DFT results

DFT-PBEsol predicts that orthorhombic Zr2Sn in Cmmm, orthorhombic has a cell volume (Z = 4) of 258.3 Å³. DFT-PBEsol predicts that trigonal VMoN2 in P-3m1, trigonal has a cell volume of 36.42 Å³, a number of formula units Z of 1 and a volume per atom of 9.105 Å³. DFT-PBEsol gives Ta2TiRh9 in P-3m1 a volume of the unit cell of 168.7 Å³ and a number of atoms in the cell of 12. DFT-PBEsol predicts that RbVS2O8 in C2/m has a unit-cell volume (Z = 2) of 347.9 Å³. DFT-r2SCAN gives purple plague (AuAl2) in Fm-3m a volume of the conventional unit cell (Z = 4) of 217.2 Å³. DFT-r2SCAN predicts that Mg4Au3Ga in R-3m has a cell volume (hexagonal axes, 24 atoms) of 422.7 Å³ and a volume per atom of 17.61 Å³. DFT-PBEsol predicts that tetragonal Sr2TiSnO6 in I4/m, tetragonal has a unit-cell volume (20 atoms) of 249.9 Å³. DFT-r2SCAN gives monoclinic ZrHf2C2N in C2, monoclinic a unit-cell volume of 148.5 Å³ and a number of atoms in the cell of 12.